Calculated properties

vacancy-ordered double perovskite Cs2PtBr6 (space group Fm-3m) was studied in r²SCAN and r²SCAN+rVV10, where its static dielectric constant κ equals 5.6.
Within r2SCAN, orthorhombic O<sub>3</sub>SiSr (space group P2<sub>1</sub>2<sub>1</sub>2<sub>1</sub>) is found to have a static dielectric constant κ of 9.9. Experimentally, O3SiSr (C2/c) has a static permittivity of 7 (approximate value).
Ba6Se3TeS2 (space group C2/m) was studied in r²SCAN+D4, where its static dielectric constant κ equals 13.3.
tetragonal CuGeS<sub>4</sub>Tl (space group I-4) was studied in r2SCAN (remark: doubtful), where its static dielectric constant κ equals 13.8.